{"compound": "InTi₄N₃ (101̄0) surface", "space_group": "#194", "system": "terminated by In (out of InTi₂N₂) over 2 Ti (out of Ti₄N₂), 2 N (out of InTi₂N₂), InTi₂ (out of InTi₂N₂), Ti₂N₂ (out of Ti₄N₂), Ti₂N₂ (out of InTi₂N₂) and InTi₂N₂", "method": "DFT-r2SCAN", "workfunction [eV]": 3.4}
{"compound": "LaLi4Ag2", "space_group": "I4/mmm", "method": "DFT-PBEsol", "minimum optical phonon frequency ω_min at the Γ point (imaginary modes negative) [cm-1]": 40.40}